| Compound | Symmetry | Method | Result |
|---|---|---|---|
| Mg14NiBi | P-6m2 | DFT-r2SCAN | stiffness matrix element C11 67.9 GPa; stiffness matrix element C12 36.7 GPa; stiffness matrix element C13 28.8 GPa; stiffness matrix element C33 72.9 GPa; stiffness matrix element C44 19.7 GPa |
| NaGaGe | P63/mmc | DFT-r2SCAN | stiffness matrix element C11 141 GPa; stiffness matrix element C12 37.3 GPa; stiffness matrix element C13 4.7 GPa; stiffness matrix element C33 36.5 GPa; stiffness matrix element C44 10.1 GPa |
| YRh3P | I4mm | DFT-r2SCAN | stiffness matrix element C11 237 GPa; stiffness matrix element C12 139 GPa; stiffness matrix element C13 157 GPa; stiffness matrix element C33 255 GPa; stiffness matrix element C44 52.0 GPa; stiffness matrix element C66 101 GPa |
| Ti2VS6 | P-1 | r2SCAN+rVV10 | stiffness matrix element C45 -4.3 GPa; stiffness matrix element C46 15.8 GPa; stiffness matrix element C56 -5.3 GPa |
| Sc5TiN6 | C2/m | DFT-r2SCAN | stiffness matrix element C44 175 GPa; stiffness matrix element C55 174 GPa; stiffness matrix element C66 179 GPa; stiffness matrix element C15 6.8 GPa; stiffness matrix element C25 -6.5 GPa; stiffness matrix element C35 0.1 GPa |
| MnTeO4 | P2/c | r2SCAN+U | stiffness matrix element C46 -3.4 GPa |
| Ni3Ir2Zn2 | C2/m | DFT-r2SCAN | stiffness matrix element C46 2.0 GPa |
| NbCl5 | P21/c | r2SCAN+rVV10 | stiffness matrix element C46 0.4 GPa |
| ScMgPtAg | F-43m | DFT-r2SCAN | stiffness matrix element C11 143 GPa; stiffness matrix element C12 94.0 GPa; stiffness matrix element C44 51.4 GPa |
| CuMgP4O12 | C2/c | DFT-r2SCAN | stiffness matrix element C11 96.0 GPa; stiffness matrix element C12 43.5 GPa; stiffness matrix element C13 46.5 GPa; stiffness matrix element C22 123 GPa; stiffness matrix element C23 53.3 GPa; stiffness matrix element C33 103 GPa |
| C12H10Br2N2Zn | P-1 | r2SCAN+rVV10 | stiffness matrix element C44 4.2 GPa; stiffness matrix element C55 7.7 GPa; stiffness matrix element C66 7.8 GPa; stiffness matrix element C14 -0.9 GPa; stiffness matrix element C15 -2.0 GPa; stiffness matrix element C16 -0.9 GPa |
| Hf3IrCu2Al3 | P-62m | DFT-r2SCAN | stiffness matrix element C11 241 GPa; stiffness matrix element C12 96.1 GPa; stiffness matrix element C13 122 GPa; stiffness matrix element C33 218 GPa; stiffness matrix element C44 112 GPa |
| Li2O2 | C2/m | DFT-r2SCAN | stiffness matrix element C44 36.8 GPa; stiffness matrix element C55 64.4 GPa; stiffness matrix element C66 22.1 GPa; stiffness matrix element C15 -20.7 GPa; stiffness matrix element C25 2.2 GPa; stiffness matrix element C35 4.0 GPa |
| Ta2Co2RuIrZn2 | P-4m2 | DFT-r2SCAN | stiffness matrix element C11 364 GPa; stiffness matrix element C12 106 GPa; stiffness matrix element C13 193 GPa; stiffness matrix element C33 288 GPa; stiffness matrix element C44 119 GPa; stiffness matrix element C66 37.4 GPa |
| Ag2MgP2S6 | C2/c | DFT-r2SCAN | stiffness matrix element C44 4.8 GPa; stiffness matrix element C55 5.7 GPa; stiffness matrix element C66 32.0 GPa; stiffness matrix element C15 -0.4 GPa; stiffness matrix element C25 0.0 GPa; stiffness matrix element C35 0.8 GPa |
| CaAuGa | Pnma | DFT-r2SCAN | stiffness matrix element C11 104 GPa; stiffness matrix element C12 36.4 GPa; stiffness matrix element C13 47.7 GPa; stiffness matrix element C22 140 GPa; stiffness matrix element C23 66.2 GPa; stiffness matrix element C33 112 GPa |